Simulation summary

| compound | space group | method | DOS(EF) [per eV per atom] |
|---|---|---|---|
| Co4Zr3As4 | Pm | r2SCAN | 0.37 |
| Au2AgSr2 | Immm | r2SCAN | 0.44 |
| Zn20Rh2Dy | Fd-3m | r2SCAN | 0.24 |
| TlCdEu2 | Fm-3m | r2SCAN | 0.73 |
| CrBa2S3 | Pnma | r2SCAN+rVV10 | 0.41 |
| Sc3MnTl3S8 | R-3m | r2SCAN | 0.026 |
| Hf2NbC2 | C2/c | r2SCAN | 0.36 |
| PtCoSe4 | C2/m | r2SCAN+rVV10 | 0.24 |
| Sn3InIr | Pmma | r2SCAN | 0.44 |
| SnAuCu14 | Amm2 | r2SCAN | 0.33 |
| InPt3Mg2Y3 | Amm2 | r2SCAN | 0.67 |
| La3Zn2 | I4/mmm | r2SCAN | 0.88 |
| Ag4Rb3Br9 | R-3m | r2SCAN+rVV10 | 0.24 |
| InPdHf | P-62m | r2SCAN | 0.37 |
| Co9Si4B2 | I-42m | r2SCAN | 0.28 |
| AuY5Se4 | I4/m | r2SCAN | 0.27 |
| CuCoTi4 | P4/mmm | r2SCAN | 0.56 |
| TiP-type HfAs | P63/mmc | r2SCAN | 0.29 |
| PtPd6Ba2Sb | C2/m | r2SCAN | 0.40 |
| bismuth monotelluride | P-3m1 | r2SCAN+rVV10 | 0.021 |
| In2CuRh3 | P4/mmm | r2SCAN | 0.49 |
| PdNbAs2 | Pnma | r2SCAN | 0.28 |
| UAgTlSe4 | P-1 | r2SCAN+rVV10 | 0.16 |
| GaPdBa | C2/m | r2SCAN | 0.52 |